Simulation summary

compound, symmetry, theory, result
WCrMn, Imma, r2SCAN, energy above the convex hull 201 meV per atom; cohesion energy 4.69 eV atom⁻¹; DOS at the Fermi level 0.98 per eV per atom; γ_bare 6.93 mJ/(mol K²); calculated density 12.51 g/cc; E_form (SOC) 0.204 eV atom⁻¹
Fe₈Ga, I4/mmm, r2SCAN, energy above the convex hull 18 meV per atom; cohesion energy 4.50 eV atom⁻¹; DOS at the Fermi level 0.54 per eV per atom; γ_bare 11.52 mJ/(mol K²); calculated density 7.96 g/cc
Ge₃SnO₈, P2/m, PET-OMAD-S (machine-learned potential), wavenumber of the lowest-lying optical phonon at the Brillouin zone centre (negative if imaginary) 130.8 cm^-1; direction-averaged CLTE at 300 K 5.504 10⁻⁶/K; Gruneisen gamma at 300 K 1.187; heat capacity at constant pressure (300 K) 215.9 J/(mol K); S(298.15 K) 190.7 J/(mol K)
ZrAuGa, P63mc, r2SCAN, energy above the convex hull 0.0 meV per atom; cohesion energy 4.67 eV atom⁻¹; DOS at the Fermi level 0.30 per eV per atom; γ_bare 2.13 mJ/(mol K²); calculated density 10.66 g/cc; E_form (SOC) -0.721 eV atom⁻¹
CaPtOF2, Pmm2, "PET-OMat, harmonic, on a structure that the potential relaxed and DFT didn't", "first phononic band gap edge ratio from a machine-learned interatomic potential (upper/lower, 1 when there is no gap) 1.02; zero-point energy from a machine-learned potential 50.0 meV per atom; vibrational contribution to the entropy at T = 298 K (ML potential) 124.0 J/(mol K)"
CaLaRuCu, Amm2, PBEsol+DMFT, Sommerfeld constant 3.096 mJ/(mol K²)
YbRu₂P₂, I4/mmm, r2SCAN, isochoric molar heat capacity at 50 K 26.0 J/(mol K); isochoric molar heat capacity at 100 K 60.5 J/(mol K); isochoric molar heat capacity at 200 K 98.0 J/(mol K); isochoric molar heat capacity at 298 K 111.0 J/(mol K); isochoric molar heat capacity at 600 K 121.0 J/(mol K); isochoric molar heat capacity at 1000 K 123.5 J/(mol K)
infinite-layer LaNiO₂, -, PBEsol+DMFT, Sommerfeld constant 30.760 mJ/(mol K²)